Calculated properties

According to GGA-PBE, Bi2SnGeO7 (No. 74) has a unit-cell volume of 582.2 Å³, a number of formula units Z of 4 and a volume per atom of 13.23 Å³.
According to RPBE, rhombohedral BTO has a unit cell volume (hexagonal axes, Z = 3) of 211.2 Å³.
At the MACE-MPA-0 (machine-learned potential) level, CaMg6Lu (P-6m2) shows a cell volume of 203.1 Å³ and a number of formula units Z of 1.
At the r²SCAN level, Hf5TiO12 (P1) shows a cell volume V of 222.8 Å³, a number of formula units Z of 1 and a volume per atom of 12.38 Å³.
According to r²SCAN, full-Heusler Fe2TiGe has a volume of the unit cell of 188.6 Å³, a number of atoms in the cell of 16 and a volume per atom of 11.79 Å³.
At the r2SCAN+rVV10 level, In2Ta3S6 (No. 189) shows a unit cell volume of 229.7 Å³ and a number of atoms in the cell of 11.
At the rev-vdW-DF2 level, RhBr3 (rhodium tribromide) (No. 12) shows a volume of the unit cell of 424.4 Å³, a number of formula units Z of 4 and a volume per atom of 26.52 Å³.
According to vdW-DF-cx, Ni2HfGa (No. 225) has a volume of the unit cell (Z = 4) of 217.3 Å³ and a volume per atom of 13.58 Å³.
According to r²SCAN, SrRh2Al10 (Cmcm) has a conventional cell volume (Z = 4) of 860.1 Å³ and a volume per atom of 16.54 Å³.
At the r²SCAN level, MgRh2Ga (Fm-3m) shows a unit cell volume of 222.0 Å³ and a number of atoms in the cell of 16.
At the HSE level, Mg2CdHgS2Se2 (Pmm2) shows a unit cell volume (8 atoms) of 207.1 Å³.
At the PET-OMAD-S (machine-learned potential) level, Cu2CdGeTe2Se2 (C2) shows a unit cell volume (Z = 2) of 403.5 Å³.